Computed values

With strained cells' levels (r2SCAN, without spin-orbit coupling), we obtain for In6TeO12 (R-3) (temperature: 900, bands: hse06, carriers: electrons, doping: 19) a CBM deformation potential E_def of 7.2 eV.

With strained cells' levels (r2SCAN, without spin-orbit coupling), we obtain for Rb2SeS2 (Cmc21) a CBM deformation potential E_def of 1.3 eV.

Calculations on LaAsP4 (P21/m) with strained cells' levels (r2SCAN, without spin-orbit coupling) yield a CBM deformation potential E_def of 2.5 eV.